Simulation summary

Crystal	Space group	Method	Electron-phonon coupling parameter λ_el-ph
CaRh6Si3B	P-6m2, no. 187	linear response in PBEsol	0.30
LiAuSn	P63/mmc, no. 194	linear response in r²SCAN	0.67
LiNb2Se4	P-3m1, no. 164	linear response in r²SCAN	0.96
ZrTcGa	Imma, no. 74	linear response in PBEsol	0.46